MnNiGa2 in P4/mmm / WC / orbital moment of the most magnetic element 0.030 μB
MnPd2In in Fm-3m, +3% biaxial strain in the (001) plane, other dimensions held / DFT-PBEsol / orbital moment of the most magnetic element 0.012 μB / energy relative to the unstrained cell 23.90 meV/atom / mean in-plane stress, positive in tension 7.731 GPa